At the PET-OMat-S (machine-learned potential) level, HfZrRuCo in F-43m shows a unit cell volume of 268.1 Å³ and a number of atoms in the cell of 16.

At the PET-OMat-S (machine-learned potential) level, VTaO4 in P21/c, monoclinic shows a unit cell volume (12 atoms) of 138.9 Å³ and a volume per atom of 11.58 Å³.

According to r²SCAN, Tb2Pd2In in P4/mbm has a unit cell volume of 221.2 Å³ and a number of atoms in the cell of 10.

At the rev-vdW-DF2 level, HfZrTiSe6 in Cm, monoclinic shows a unit cell volume (18 atoms) of 429.4 Å³.